DFT results

Calculations on HfMnZn2 (P21/m) (compare: mixture) with RPBE yield a V0 (RPBE) of 15.83 A^3/atom, a formation energy computed using the RPBE functional of -0.168 eV per atom and a maximum local magnetic moment (RPBE) of 2.04 Bohr magnetons.